Simulation summary

| Compound | Space group | System | Method | Remark | Result |
|---|---|---|---|---|---|
| rhombohedral Ti7Ni6 | R-3m, no. 166 | (0001) in-plane biaxial strain of +1.5% | PBEsol | - | DOS near EF (about ±0.4 eV) 1.234 states/eV per atom; E(ε) − E(0) 5.102 meV/atom; mean in-plane stress σ∥ (positive = tensile) 3.941 GPa |
| trigonal ordered HfS1.2Te0.8 | P3m1, no. 156 | - | r²SCAN+D3(BJ) | doubtful: the average over energy may be far from the value at the Fermi level itself, and can even change the other way | DOS near EF (about ±0.4 eV) 0.213 states/eV per atom |
| NbW4Mo | C2/m | Zr substituting for W (next to 2 Mo, 1 Nb and 5 W), 1 in 24 | r²SCAN+D3(BJ)-ATM | doubtful | DOS near EF (about ±0.4 eV) 0.438 states/eV per atom |
| Y2Pd12BiAs | I4/mmm | - | MS-PBEl | - | DOS near EF (about ±0.4 eV) 0.482 states/eV per atom |
| monoclinic Mo2NiPt | P2/m, no. 10 | 2/2 superlattice | HSE06 | - | DOS near EF (about ±0.4 eV) 0.510 states/eV per atom |
| trigonal IrCo2 | P-3m1, no. 164 | (0001) in-plane biaxial strain of +1.6% | LDA | - | DOS near EF (about ±0.4 eV) 1.354 states/eV per atom; largest atomic spin magnetic moment 1.504 μB |
| monoclinic NbMo5 | C2/m, no. 12 | - | PBEsol | - | DOS near EF (about ±0.4 eV) 0.589 states/eV per atom |
| monoclinic CrAu5 | C2/m, no. 12 | ε_[001] = +1%, uniaxial | PBEsol | - | DOS near EF (about ±0.4 eV) 0.436 states/eV per atom; largest atomic spin magnetic moment 3.534 μB; E(ε) − E(0) 0.587 meV/atom; uniaxial stress (+ tensile, − compressive) 1.256 GPa |
| triclinic Ca3NiGa3 | P-1, no. 2 | Fe_Ni center, 1-in-4 replacement | r2SCAN | - | DOS near EF (about ±0.4 eV) 0.610 states/eV per atom; DOS spin polarization near EF -1.08 %; net spin magnetisation per cell 2.292 μB; largest atomic spin magnetic moment 2.732 μB |
| SrCa3Ag6In2 | Pm | - | r2SCAN | - | DOS near EF (about ±0.4 eV) 0.500 states/eV per atom; highest Γ-point phonon frequency of the simulation cell 175.8 cm-1; E_mix (ref. Sr2Ag3In and Ca2Ag3In, both Cm) 4.035 meV/atom |
| hexagonal Hf5Si3 | P6_3/mcm, no. 193 | Sn_Si center, 1-in-18 replacement | PBEsol | - | DOS near EF (about ±0.4 eV) 0.491 states/eV per atom |
| tetragonal YFe4As2 | P4_2/mnm, no. 136 | - | LDA | - | DOS near EF (about ±0.4 eV) 1.197 states/eV per atom; DOS spin polarization near EF -23.27 %; largest atomic spin magnetic moment 1.767 μB |
| hexagonal TaMoCu3Ni3 | P-6m2, no. 187 | 1/1 superlattice | MS-B86bl | - | DOS near EF (about ±0.4 eV) 1.021 states/eV per atom |
| tetragonal CrPt6Ga | P4/mmm, no. 123 | Al_Ga center, 1-in-4 replacement | PBEsol | - | DOS near EF (about ±0.4 eV) 0.914 states/eV per atom; DOS spin polarization near EF 44.71 %; net spin magnetisation per cell 9.651 μB; largest atomic spin magnetic moment 2.581 μB |
| Ba3Fe2O5Te | P4/mmm | neutral O vacancy (site 1 of 2), 33-atom cell | r²SCAN+rVV10 | not the ground state | DOS near EF (about ±0.4 eV) 0.272 states/eV per atom; DOS spin polarization near EF -38.53 %; net spin magnetisation per cell 25.26 μB; largest atomic spin magnetic moment 3.693 μB |
| rhombohedral Ca2Pd3Ag | R-3m, no. 166 | V_Ag^{0} center, periodic cell with 24 atoms | HSE06 | - | DOS near EF (about ±0.4 eV) 0.339 states/eV per atom |
| hexagonal NbW3S6Se2 | P-6m2, no. 187 | V_S^{0} center (site 1 of 3), periodic cell with 36 atoms | OFR2 | - | DOS near EF (about ±0.4 eV) 0.248 states/eV per atom |
| rhombohedral Pd6AuIn8 | R-3, no. 148 | - | r2SCAN | - | DOS near EF (about ±0.4 eV) 0.336 states/eV per atom |
| tetragonal VCrNi8 | P4/m, no. 83 | - | WC | - | DOS near EF (about ±0.4 eV) 1.348 states/eV per atom |
| orthorhombic Y2ScZn6Al6 | Fmmm, no. 69 | ε_[001] = +2.4%, uniaxial | PBEsol | - | DOS near EF (about ±0.4 eV) 0.295 states/eV per atom; E(ε) − E(0) 4.027 meV/atom; uniaxial stress (+ tensile, − compressive) 2.627 GPa |
| NiAlGe | F-43m | Zn substituting for Ni, 1 in 8 | vdW-DF-cx | - | DOS near EF (about ±0.4 eV) 0.285 states/eV per atom |
| A15 Ta3Au | - | Y_Au center, 1-in-8 replacement | BLYP | - | DOS near EF (about ±0.4 eV) 1.072 states/eV per atom |
| hexagonal Nb2CoAl3 | P6_3/mmc, no. 194 | - | MS-PBEl | - | DOS near EF (about ±0.4 eV) 0.666 states/eV per atom |
| orthorhombic PtNi5Si6 | Pmm2, no. 25 | - | LDA | - | DOS near EF (about ±0.4 eV) 0.273 states/eV per atom |
| rhombohedral ScInTe2 | R3m, no. 160 | H_i^{0} center, periodic cell with 28 atoms | r2SCAN | - | DOS near EF (about ±0.4 eV) 0.111 states/eV per atom |
| trigonal ordered Sn0.6Ge0.4Se2 | P-3m1, no. 164 | Ga_Sn center (site 2 of 2), 1-in-9 replacement | rVV10 | - | DOS near EF (about ±0.4 eV) 0.413 states/eV per atom |
| AuAl | Cmcm | Cd substituting for Al, 1 in 12 | vdW-DF-C09 | - | DOS near EF (about ±0.4 eV) 0.263 states/eV per atom |
| FeBi2O6 | P42/mnm | Sb substituting for Bi, 1 in 8 | PBEsol | - | DOS near EF (about ±0.4 eV) 0.371 states/eV per atom; DOS spin polarization near EF -4.97 %; net spin magnetisation per cell 9.281 μB; largest atomic spin magnetic moment 2.447 μB |
| La3Ni8Sn | Cm | neutral Ni vacancy (site 4 of 4), 36-atom cell | MVS | - | DOS near EF (about ±0.4 eV) 0.726 states/eV per atom |
| Nb3Ru | Fm-3m | Ti substituting for Nb (next to 8 Nb), 1 in 24 | r²SCAN+D3(BJ)-ATM | - | DOS near EF (about ±0.4 eV) 0.624 states/eV per atom |
| hexagonal LaCu2Ga3 | P6/mmm, no. 191 | Hg_Ga center, 1-in-18 replacement | r2SCAN | - | DOS near EF (about ±0.4 eV) 0.303 states/eV per atom |
| Y3Ir2Pd | Cmmm | - | PBEsol+SOC | - | DOS near EF (about ±0.4 eV) 0.458 states/eV per atom |